Simulation summary

[HSE06] a-O-La-Al (20 at.% La and 20 at.% Al, balance O), point defect Ti_{Al}, arithmetic mean over sites (remark: this method failed its lab check; a learned potential made the glass): effective correlation energy U (charge 0) = 1.23 eV
[HSE06] a-O-Ge (33.3 at.% Ge, balance O), point defect Re_{Ge}, arithmetic mean over sites (remark: this method failed its lab check; a learned potential made the glass): effective correlation energy U (charge +1) = 1.56 eV, effective correlation energy U (charge 0) = 0.66 eV